Calculated properties

* ZnInGeAs3 (Cm), Ga substituting for Zn, 1 in 6: r2SCAN substitutional energy 0.16 eV
* PtIn2 (Fm-3m), Ga_In, 1 in 16: r2SCAN+SOC substitutional energy 0.19 eV
* Y2GaTe (C2/c), Si_Ga, 1 in 10: HSE06 substitutional energy -0.33 eV
* CoVO4 (C2/m), Hf_V, 1 in 6: r2SCAN substitutional energy -1.07 eV
* CuCr2Se4 (I41/amd), Bi_Cu, 1 in 4: PBEsol substitutional energy 1.23 eV
* Zr3GeO8 (I-42m), Ag_Ge, 1 in 4: PBEsol substitutional energy 7.84 eV
* CrPt2Au (P4/mmm), Cu_Pt, 1 in 16: BEEF-vdW (remark: doubtful: it includes the strain energy of another functional's geometry) substitutional energy 0.24 eV
* PdCu6 (R-3m), Zn_Cu (site 3 of 3), 1 in 24: rMS-RPBEl (remark: doubtful: it includes the strain energy of another functional's geometry) substitutional energy -0.43 eV